| Compound | Space group | Theory | Remark | Result |
|---|---|---|---|---|
| Cd3SeTe5Zn3 | No. 10 | PET-OMAD-S (machine-learned potential) | - | ΔHf -0.2 eV/atom |
| Ce5Ta2O12 | C2/m | r²SCAN+U shifted to the HSE06 gap | - | n (λ = 589 nm, E at 3° to b) 0.82; refractive index at 12° from [001] at a wavelength of 589 nm 2.10; refractive index at 589 nm for light polarized at 30° to a 2.18 |
| Bi3Te4 | No. 166 | r²SCAN+rVV10 | - | unscreened Drude plasma energy 3.68 eV; minimum principal-axis bare plasma energy ħω_p,min 2.57 eV; lowest plasmon frequency 6.12 eV; total solar absorptance of an opaque surface 35 %; fraction of daylight transmitted by a 10-nm-thick film 7 %; spectral width of the hyperbolic regime 0.00 eV |
| Pt2S4Se2Zr | No. 156 | PBEsol0 | - | calculated band-gap energy 1.4 eV |
| Ir7La2 | No. 166 | r²SCAN | metallic, and in good metals electrons carry most of the heat | bulk modulus divided by modulus of rigidity 3.20; compressional wave velocity 4.27 km s⁻¹; transverse speed of sound 2.01 km s⁻¹; mean sound velocity vm 2.26 km s⁻¹; Debye temperature 255 K; minimal lattice thermal conductivity (k_min) 0.66 W m-1 K-1 |
| IrRu | No. 187 | r²SCAN | - | density 17.59 g/cm³; decomposition energy ΔEd (compound minus competing phases) 21 meV per atom; E_coh 6.72 eV/atom; DOS at EF 0.88 per eV per atom |
| Fr2RbAmF6 | R-3m | r²SCAN | - | Vzz at the F nucleus 0.46 ×10²¹ V/m²; asymmetry parameter η of the F EFG tensor 0.32 |
| GeLiSbTe3 | No. 11 | HSE06 | - | ΔHf -0.3 eV/atom |